First-principles data

Formula & Space group & Theory & Remark & top zone-centre optical mode [cm^-1] \\
\hline
CoNi7Si8 & P-1 & DFT-r2SCAN & without LO-TO splitting & 423 \\